Compound, Space group, System, Functional, Remark, Result
tetragonal SrZn3Al, No. 107, -, r²SCAN, -, electronic density of states at the Fermi level N(EF) 0.43 per eV per atom
"a-Ta2O5-WO3-GeO2-TiO2 (31.6 mol% Ta2O5, 22.4 mol% GeO2 and 11.8 mol% TiO2, balance WO3)", -, -, r2SCAN+rVV10, a learned potential made the glass; the cells have voids; this method failed its lab check; its conductivities tend to be low, harmonic Allen-Feldman heat conductivity at 300 K 0.543 W/m-K; thermal diffusivity at 300 K 0.273 mm²/s
triclinic C11H11BrO2S, No. 2, -, r2SCAN+rVV10, -, shortest C–H distance 1.08 Å; closest C–C contact distance 1.31 Å; shortest O–S distance 1.45 Å; shortest C–Br distance 1.91 Å
tetragonal CuHg2GaTe4, No. 121, -, r2SCAN+rVV10, -, F_vib(50 K) 18 meV atom⁻¹; F_vib(100 K) 9 meV atom⁻¹; F_vib(200 K) -22 meV atom⁻¹; F_vib(298 K) -65 meV atom⁻¹; F_vib(600 K) -242 meV atom⁻¹; F_vib(1000 K) -536 meV atom⁻¹
hexagonal HfV6P4, No. 187, -, r²SCAN, -, CIE 1976 lightness 79; redness (a*) 0.00; CIE 1976 b* coordinate 2; chroma (C*ab) 2
tetragonal ordered PtSe0.25S0.75, No. 115, hole carriers, HSE06+SOC, -, max. power factor/τ (T = 300 K) 24 ×10¹⁰ W/(m K² s); max. power factor/τ (T = 600 K) 63 ×10¹⁰ W/(m K² s); max. power factor/τ (T = 900 K) 96 ×10¹⁰ W/(m K² s)
triclinic Tl2ZnNp3O12, No. 2, -, r2SCAN+U, -, formation energy from the elements -2.22 eV per atom
orthorhombic cadmium orthoborate, No. 58, H_i defect, "derived from HSE06, and from the study of a defect (r2SCAN, against HSE06's band edges)", -, defect formation energy of hydrogen in the +1 charge state at the hydrogen donor transition level 1.81 eV